crystal  space group  functional  cell volume (Z = 2) [Å³]  volume per atom [Å³]
strontium hydride chloride  #129  DFT (r2SCAN)  117.5  19.58
CaZn3Te4  #121  hybrid DFT (HSE06)  521.0  32.56